DFT results

Compound	Functional	Remark	Lattice thermal conductivity along the a axis at 300 K from the Boltzmann transport equation with r2SCAN+U [W/mK]	b-axis lattice thermal conductivity κl at T = 300 K from Boltzmann transport theory at the r²SCAN+U level [W/mK]	r²SCAN+U Boltzmann transport lattice thermal conductivity κ_lat along [001] at 300 K [W/mK]	Largest eigenvalue of κ_lat (r2SCAN+U, phonon BTE, T = 300 K) [W/mK]	Directionally averaged isotopically pure lattice thermal conductivity κ_lat at 300 K from the Boltzmann transport equation with r²SCAN+U [W/mK]
infinite-layer SrFeO2	r²SCAN+U	without scattering by spins	8.57	8.57	4.82	8.57	7.35